Simulation summary

With r2SCAN, we obtain for Cu19Ge16 (P1) an energy above the ground-state hull of 112 meV atom⁻¹, a cohesive energy per atom of 3.78 eV atom⁻¹, a total density of states (TDOS) at E_F of 0.35 per eV per atom, an unrenormalised electronic heat capacity coefficient of 29.4 mJ/(mol K²) and a volumetric mass density of 7.59 g/cm3.

Calculations on Er2Ni12P7 (P-6) with r2SCAN yield an energy above the ground-state hull of 0.0 meV atom⁻¹, a total density of states (TDOS) at E_F of 0.47 per eV per atom, an unrenormalised electronic heat capacity coefficient of 23.3 mJ/(mol K²) and a volumetric mass density of 8.22 g/cm3.

With r2SCAN+rVV10, we obtain for Hf2TaTe6 (C2/m) an energy above the ground-state hull of 45 meV atom⁻¹, a cohesive energy per atom of 4.83 eV atom⁻¹, a total density of states (TDOS) at E_F of 0.38 per eV per atom, an unrenormalised electronic heat capacity coefficient of 8.01 mJ/(mol K²), a volumetric mass density of 7.98 g/cm3 and a formation energy E_f calculated with spin–orbit coupling (SOC) of -0.749 eV atom⁻¹.

Calculations on ZrV3Rh6 (P2_1/m) with r2SCAN yield an energy above the ground-state hull of 44 meV atom⁻¹, a cohesive energy per atom of 5.75 eV atom⁻¹, a total density of states (TDOS) at E_F of 0.73 per eV per atom, an unrenormalised electronic heat capacity coefficient of 17.2 mJ/(mol K²) and a volumetric mass density of 9.99 g/cm3.

With r2SCAN, we obtain for Mg2FeRuP2 (Ibam) an energy above the ground-state hull of 119 meV atom⁻¹, a cohesive energy per atom of 4.05 eV atom⁻¹, a total density of states (TDOS) at E_F of 0.50 per eV per atom, an unrenormalised electronic heat capacity coefficient of 7.02 mJ/(mol K²) and a volumetric mass density of 4.98 g/cm3.

With r2SCAN, we obtain for Sc2Ni2Rh4B (I4/mmm) an energy above the ground-state hull of 0.0 meV atom⁻¹, a cohesive energy per atom of 5.78 eV atom⁻¹, a total density of states (TDOS) at E_F of 0.43 per eV per atom, an unrenormalised electronic heat capacity coefficient of 9.09 mJ/(mol K²) and a volumetric mass density of 8.71 g/cm3.

Calculations on ZrTiCS (P-6m2) with r2SCAN yield an energy above the ground-state hull of 35 meV atom⁻¹, a cohesive energy per atom of 6.69 eV atom⁻¹, a total density of states (TDOS) at E_F of 0.22 per eV per atom, an unrenormalised electronic heat capacity coefficient of 2.04 mJ/(mol K²) and a volumetric mass density of 5.43 g/cm3.

Calculations on Zr2CoB6 (Pbam) with r2SCAN yield an energy above the ground-state hull of 20 meV atom⁻¹, a cohesive energy per atom of 6.68 eV atom⁻¹, a total density of states (TDOS) at E_F of 0.16 per eV per atom, an unrenormalised electronic heat capacity coefficient of 3.33 mJ/(mol K²) and a volumetric mass density of 6.05 g/cm3.